Calculated properties

C10H9NO [P21] by r2SCAN+rVV10 => energy separation between the two highest valence bands 0.01 eV
monoclinic Br6CaK2Mg [P21/c] by r2SCAN+rVV10 => energy separation between the two highest valence bands 0.00 eV
CsRb2H3 [P-3m1] by r2SCAN+rVV10 => energy separation between the two highest valence bands 0.42 eV
PtBrCl3 [Cc] by r2SCAN+rVV10 => energy separation between the two highest valence bands 0.02 eV